Calculated properties

rhombohedral Cs2NaInH6 (R-3m) / QSGW with the vertex / band gap by QSGW with the vertex: 3.90 eV / least direct gap by QSGW with the vertex: 4.08 eV
rhombohedral ordered TlI0.5Cl0.5 (R-3m) / QSGW with the vertex / band gap by QSGW with the vertex: 3.83 eV / least direct gap by QSGW with the vertex: 3.83 eV